First-principles data

r2SCAN+rVV10 predicts that IrO₂ (100) covered by Au (111) has a W_sep of 1.61 J/m², a work of adhesion W_ad (at most 2γ_metal) of 1.61 J/m², a contact angle θ of 72 ° and an interface distance d_int of 1.76 Å.

r2SCAN+rVV10 predicts that cubic TiN (100) grown on rhombohedral CaPtF₆ (011̄2) (remark: this method failed a lab check: work of separation) has a W_sep of 2.57 J/m².